orthorhombic intermetallic La₂MnIr₂ (space group Immm) by r2SCAN -> magnetic moment per formula unit 0.00 μB
TiFeN (space group P4/nmm) by HSE06 (remark: other calculations of this phase find no net moment) -> magnetic moment per formula unit 2.87 μB
rhombohedral BiCo₂SbO₆ (space group R3̄) by r2SCAN (remark: another spin order may be lower) -> magnetic moment per formula unit 6.0 μB
M'-LuTaO4 (space group P2/c) by PBEsol -> magnetic moment per formula unit 0.00 μB
monoclinic intermetallic Hf₂Fe₃Ni₄ (space group C2/m) by PBEsol (remark: another spin order may be lower) -> magnetic moment per formula unit 4.33 μB
tetragonal AgHg₂GaS₄ (silver mercury gallium sulfide) (space group I4̄2m) by HSE06 -> magnetic moment per formula unit 0.00 μB
tetragonal WRbSbO₆ (space group P4₁22) by r2SCAN -> magnetic moment per formula unit 0.00 μB
Pb3Ru2O8 (space group C2) by r2SCAN (remark: the magnetic order is undecided) -> magnetic moment per formula unit 0.00 μB
triclinic KGe₃AsSe₅ (space group P1) by r2SCAN -> magnetic moment per formula unit 0.00 μB
KHf3N4 (space group R3m) by r2SCAN -> magnetic moment per formula unit 0.00 μB
Zn2MnO4 (space group P4122) by r2SCAN (remark: another spin order may be lower) -> magnetic moment per formula unit 3.00 μB
monoclinic K₄Hf₂O₂F₁₀ (space group C2/m) by r2SCAN0 -> magnetic moment per formula unit 0.00 μB
monoclinic CrAlSe₃ (chromium aluminum selenide) (space group P2₁/m) by PBEsol+U+SOC (remark: other calculations of this phase find no net moment) -> magnetic moment per formula unit 3.00 μB
orthorhombic LiCuGe (lithium copper germanide) (space group Cmcm) by r2SCAN -> magnetic moment per formula unit 0.00 μB
Li5Cu2Si2 (space group P-3m1) by r2SCAN -> magnetic moment per formula unit 0.00 μB
tetragonal intermetallic IrRh₃Co₄Al₈ (space group P4/mmm) by PBEsol -> magnetic moment per formula unit 0.41 μB
rhombohedral CoGe₇ (cobalt germanide) (space group R3̄m) by r2SCAN -> magnetic moment per formula unit 0.00 μB
orthorhombic RaCaGe (radium calcium germanide) (space group Pnma) by r2SCAN -> magnetic moment per formula unit 0.00 μB
rhombohedral AlAuSiO₄ (space group R3c) by r2SCAN -> magnetic moment per formula unit 0.00 μB
C15b Ni₅Zr by r2SCAN -> magnetic moment per formula unit 1.55 μB
LiCuZnSiS4 (space group P-421m) by r2SCAN -> magnetic moment per formula unit 0.00 μB
tetragonal intermetallic LaPb₇ (space group P4/mmm) by r2SCAN -> magnetic moment per formula unit 0.00 μB
rhombohedral Rb₂FeZnF₆ (rubidium iron zinc fluoride) (space group R3m) by r2SCAN (remark: another spin order may be lower) -> magnetic moment per formula unit 4.0 μB
tetragonal Ba₈Sb₄H₂O (space group I4/mmm) by r2SCAN+rVV10 -> magnetic moment per formula unit 0.00 μB
monoclinic Co₂F₇ (cobalt fluoride) (space group P2₁) by r2SCAN -> magnetic moment per formula unit 0.00 μB
monoclinic intermetallic Mn₂FeNi (space group P2/m) by r2SCAN (remark: another spin order may be lower) -> magnetic moment per formula unit 11.06 μB
rhombohedral AlSbF₆ (space group R3̄) by r2SCAN -> magnetic moment per formula unit 0.00 μB
tetragonal Ga₄SbAsP₂ (space group I4̄) by r2SCAN+rVV10 -> magnetic moment per formula unit 0.00 μB
Li2SeBr6 (space group R-3) by r2SCAN+rVV10 -> magnetic moment per formula unit 0.00 μB
CsCl-type CoTi by SCAN -> magnetic moment per formula unit 0.89 μB
WC-type rhenium monocarbide by r2SCAN -> magnetic moment per formula unit 0.00 μB
Pb2RuGeO6 (space group I4/m) by PBEsol (remark: another spin order may be lower) -> magnetic moment per formula unit 2.00 μB